[HSE06] cubic dimagnesium germanide, Al substitutional on Mg (AlMg): (1+/0) level relative to the valence band maximum = 0.51 eV, (1+/0) level's depth below the conduction band minimum = 0.00 eV
[r²SCAN with HSE06 band edges] orthorhombic La3CuO2S3 [#62], Mg substitutional on Cu (MgCu): (1+/0) level relative to the valence band maximum = 1.79 eV, (1+/0) level's depth below the conduction band minimum = 0.03 eV
[HSE06] AgGa2AsSe2 [I-4m2], Gd on Ag's site (remark: further charges may be stable; 4f levels left out): (2+/1+) level relative to the valence band maximum = 0.87 eV, (2+/1+) level's depth below the conduction band minimum = 0.04 eV, (1+/0) level relative to the valence band maximum = 0.90 eV, (1+/0) level's depth below the conduction band minimum = 0.01 eV
[DD-RSH-CAM] tetragonal SrGaAlS4 [#125], N substitutional on S (NS): (3+/2+) level relative to the valence band maximum = 0.86 eV, (3+/2+) level's depth below the conduction band minimum = 3.80 eV, (0/1−) level relative to the valence band maximum = 2.14 eV, (0/1−) level's depth below the conduction band minimum = 2.52 eV
[HSE06] monoclinic ScGa7N8 [#8], Ga-on-N antisite defect (GaN), 2a (0.69, 0, 0.0) (remark: further charges may be stable): (1−/2−) level relative to the valence band maximum = 3.17 eV, (1−/2−) level's depth below the conduction band minimum = 0.21 eV
[HSE06] polar orthorhombic zirconium(IV) oxide, Ti interstitial (Ti(i)) (remark: further charges may be stable): (1+/0) level relative to the valence band maximum = 4.32 eV, (1+/0) level's depth below the conduction band minimum = 1.18 eV
[r²SCAN with HSE06 band edges] titanium(IV) oxide-B, O self-interstitial (O(i)): (3+/2+) level relative to the valence band maximum = 0.77 eV, (3+/2+) level's depth below the conduction band minimum = 3.61 eV, (2+/1+) level relative to the valence band maximum = 1.39 eV, (2+/1+) level's depth below the conduction band minimum = 2.99 eV, (1+/0) level relative to the valence band maximum = 1.62 eV, (1+/0) level's depth below the conduction band minimum = 2.76 eV
[PBE0] β-trisilicon tetranitride, P–vacancy complex (PSi–VSi) (remark: the host may rearrange around P_Si–v_Si(-2); P_Si–v_Si can rearrange into a lower defect): (2−/3−) level relative to the valence band maximum = 3.17 eV
[r²SCAN with HSE06 band edges] tetragonal AgCuHgSiSe4 [#82], Hg-on-Ag antisite defect (HgAg) (remark: further charges may be stable): (1+/0) level relative to the valence band maximum = 0.84 eV, (1+/0) level's depth below the conduction band minimum = 0.01 eV
[r²SCAN with HSE06 band edges] monoclinic GaVO4 (gallium orthovanadate) [#12], Co substitutional on Ga (Co(Ga)) (remark: further charges may be stable): (0/1−) level relative to the valence band maximum = 2.47 eV, (0/1−) level's depth below the conduction band minimum = 1.24 eV
[HSE06] tetragonal Pr2O2Te (praseodymium oxytelluride) [#139], Pr self-interstitial (Pr(i)) (remark: further charges may be stable; 4f levels left out): (3+/2+) level relative to the valence band maximum = 1.15 eV, (3+/2+) level's depth below the conduction band minimum = 1.21 eV, (2+/1+) level relative to the valence band maximum = 1.27 eV, (2+/1+) level's depth below the conduction band minimum = 1.10 eV, (1+/1−) level relative to the valence band maximum = 2.00 eV, (1+/1−) level's depth below the conduction band minimum = 0.36 eV
[HSE06] orthorhombic CdZnS2 [#26], Zn vacancy (VZn): (2+/0) level relative to the valence band maximum = 0.75 eV, (2+/0) level's depth below the conduction band minimum = 1.87 eV, (0/2−) level relative to the valence band maximum = 1.03 eV, (0/2−) level's depth below the conduction band minimum = 1.59 eV